DFT results

compound  symmetry  functional  unit cell volume (Z = 2) [Å³]
TaAuAl  P4/nmm  r²SCAN+SOC  101.9